| Compound | Space group | Method | MLIP equilibrium volume V0 [Å3/atom] | Formation energy of the structure optimised solely with a machine-learnt potential [eV atom⁻¹] | Energy above hull after MLIP-only relaxation [meV atom⁻¹] |
|---|---|---|---|---|---|
| Ta3O5Cl5 | Cm, no. 8 | the learned potential PET-MAD, at its own relaxed structure and not DFT's | 22.33 | -2.337 | 79 |
| TiBeC | P63/mmc, no. 194 | a learned potential, which relaxed it where DFT didn't | 8.58 | -0.600 | 35 |
| K2TlCoO4 | P2/c, no. 13 | a learned potential, which relaxed it where DFT didn't | 13.10 | -1.267 | 88 |
| sodium orthostannate | P-1, no. 2 | the learned potential PET-MAD, at its own relaxed structure and not DFT's | 14.81 | -1.713 | 26 |